1. trigonal Mn4TiW (space group No. 164): HSE06 volume of the conventional unit cell 144.1 Å³, number of formula units Z 2, volume per atom 12.01 Å³
2. NbRh3 (space group Pm-3m): PBEsol unit cell volume (4 atoms) 56.87 Å³, volume per atom 14.22 Å³